First-principles data

| crystal | symmetry | theory | result |
|---|---|---|---|
| Al₂CrGe | I4/mmm | r²SCAN | magnetic moment 0.00 μB per atom |
| AgF₆Pd₂ | C2/m | r²SCAN | mean spins with what they induce (Ag) 1 μB |
| hexagonal NTa₂ | P3̄1m | HSE06 | lowest optical phonon at the zone centre (negative if imaginary) 108.7 cm⁻¹ |
| Sc₂Te₆Tl₂U | C2/m | r2SCAN+rVV10 | hole mass (along b) 0.57 m_e; hole mass (along a) 0.72 m_e; hole mass (normal to the ab plane) 15 m_e |